First-principles data

Pt5Ag [P4/mmm] | TPSS | DOS within ~0.2 eV of E_F: 1.414 states/eV per atom
LaMnB [P4/nmm] | r2SCAN+rVV10 | theoretical density: 5.87 g/cc | E_compound − E_competing phases: 89 meV atom⁻¹ | cohesive energy of the solid: 4.89 eV atom⁻¹ | N(E_F): 0.65 per eV per atom